First-principles data

crystal  space group  case  functional  remark  result  expt.
MnSn2TeO8  Cmmm  -  r²SCAN+U  -  magnitude of m_s(Mn) with SOC 4.08 μB  -
CeTeCl  Pnma, No. 62  -  r²SCAN+rVV10  -  E_above_hull 0.0 meV/atom; cohesive energy per atom 4.95 eV atom⁻¹; crystal density 6.09 g/cm^3; ΔH_f (incl. SOC) -2.219 eV atom⁻¹  -
Cs₂KRuF₆  Fm-3m, No. 225  -  r²SCAN  -  density-of-states mass of conduction electrons 7.2 m₀; N_C (300 K) 4.9e+20 per cm³; spacing of the two lowest conduction bands in the spin channel of the CBM 1.73 eV; energy separation to the opposite-spin conduction band minimum 1.58 eV; hole effective mass m_h* 28 m₀; m_dh* 22 m₀  -
GeS (100) on top of Li₂O (111)  -  -  r²SCAN+rVV10  -  ideal work of separation (W_sep) 0.40 J m-2; shortest distance across the interface 2.70 angstrom; interface dipole barrier 0.57 eV  -
AgSn4(PO4)6  P-1  -  r²SCAN  -  principal component of the electric field gradient at the silver site 13.2 ×10²¹ V/m²; η_Q(Ag) 0.97  -
ZrBr₂Cl₆  C2/c, No. 15  -  r²SCAN+rVV10  -  E_above_hull 38 meV/atom; cohesive energy per atom 3.09 eV atom⁻¹; crystal density 2.90 g/cm^3  -
Gd2S3-type yttrium oxide  Pnma, No. 62  (001)-oriented surface, 6.4 Å thick film  r²SCAN  -  surface formation energy 1.55 J m-2  Y2O3 (cubic, Ia-3): mean surface energy 1.66 J/m² (surface enthalpy)
a-Fe₀.₅₇Ni₀.₁₂Si₀.₁₇B₀.₁₄  -  -  r²SCAN  a learned potential made the glass  volumetric mass density 6.95 g/cm^3  -
C₇H₁₂CuN₅S₃  P2₁/m, No. 11  -  HSE  -  computed E_g 4.41 eV  -
Mo₃Ir  Pm-3n, No. 223  -  r²SCAN  -  4d-projected local density of states at the Fermi level per eV per molybdenum atom 1.02; 5d-projected local density of states at the Fermi level per eV per iridium atom 1.10  -
clinopyroxene CaZnGe2O6  C2/c  at 600 K  r²SCAN  -  median mean free path of heat-carrying phonons 9.1 nm; κ-weighted median phonon speed 3.1 km s⁻¹; median phonon scattering time for heat-carrying modes 2.8 ps  -
K₂AgU₂Se₆  C2/m, No. 12  -  r²SCAN+rVV10  -  E_above_hull 50 meV/atom; cohesive energy per atom 4.32 eV atom⁻¹; crystal density 5.63 g/cm^3; ΔH_f (incl. SOC) -1.315 eV atom⁻¹  -
MnRuPtZn  F-43m, No. 216  -  r²SCAN with spin–orbit coupling  -  Ru orbital moment for magnetization along [110] -0.024 μB  -
YMn₄Am₃O₁₂  Pm, No. 6  -  r²SCAN+U  -  magnitude of m_s(Mn) with SOC 3.34 μB; magnitude of m_s(Am) with SOC 5.17 μB; net spin moment μ_S from a spin-orbit calculation 1.27 μB per formula unit  -
Ca₄Mg₂SSe₅  C2/m, No. 12  -  PET-OMat-S+D3(BJ) (machine-learned potential)  -  ΔH_f -1.84 eV atom⁻¹  -
Cu₇Ag  P4/mmm, No. 123  -  r²SCAN  -  imaginary part of the interband dielectric function at 0.5 eV 23; imaginary part of the interband dielectric function at 0.75 eV 5.2; imaginary part of the interband dielectric function at 1 eV 2.0; imaginary part of the interband dielectric function at 1.25 eV 0.99; imaginary part of the interband dielectric function at 1.5 eV 0.68; imaginary part of the interband dielectric function at 2 eV 7.0  -
HfW2C2  R-3m  -  PET-MAD-S 1.6 (machine-learned potential)  -  incompressibility 274 GPa  -
CoNiAl₄O₈  F-43m, No. 216  -  revTPSS  not the ground state  density of states N(E) averaged over approximately E_F ± 0.4 eV 0.278 states/eV per atom; spin polarization ratio near the Fermi energy -100 %; maximum spin magnetic moment on a single atom 2.566 μB  -
ScIr3B4  P63/m  electrons  r²SCAN with spin–orbit coupling  The undoped crystal's own electrons and holes change the coefficient by 10 μV/K or more up to 10²¹ per cm³ at 300 K, up to 10²¹ at 600 K and up to 10²¹ at 900 K, and the second set's often at heavier doping and lower temperature too. Those values, of which some even have their sign reversed, hang on the overlap, and on giving electrons and holes the same relaxation time. r2SCAN can close a real gap. HSE06 gives these bands no gap  Seebeck coefficient at 900 K and a carrier concentration of 1e+18 cm⁻³ 13 μV K⁻¹; Seebeck coefficient at 900 K and a carrier concentration of 1e+19 cm⁻³ 13 μV K⁻¹; Seebeck coefficient at 900 K and a carrier concentration of 1e+20 cm⁻³ 11 μV K⁻¹; Seebeck coefficient at 900 K and a carrier concentration of 1e+21 cm⁻³ -15 μV K⁻¹  -
Ni2Al5  C2/c  -  r²SCAN+DMFT at 600 K with a fixed double counting, paramagnetic  -  computed paramagnetic-phase band gap from dynamical mean-field theory 0.0 eV; m*/m_DFT from DMFT 1.00; Sommerfeld constant per formula unit calculated within DMFT 4.3 mJ/(mol K²); largest unscreened (instantaneous) local moment along one axis within DMFT 0.91 μB; largest long-lived local moment along one axis in paramagnetic DMFT 0.00 μB  -
In3GaO6  Ia-3  -  r²SCAN  -  Ga NQCC (absolute value) 13.6 MHz; highest ν_NQR(Ga) 6.82 MHz; principal component of the electric field gradient at the oxygen site 3.02 ×10²¹ V/m²; η_Q(O) 0.92; O NQCC (absolute value) 1.87 MHz; highest ν_NQR(O) 0.500 MHz  -
AgMgGe₂O₆  C2/c, No. 15  -  r²SCAN  elastically unstable  crystal density 5.15 g/cm^3  -
Sc₂TiS₄  Cmmm, No. 65  lattice fixed to that of Sc₂HfS₄  WC  -  computed E_g 0.00 eV  -
IrNiCu₄  P4/mmm, No. 123  -  SevenNet-l3i5 (machine-learned potential)  -  cell volume per atom 12.2 A^3/atom  -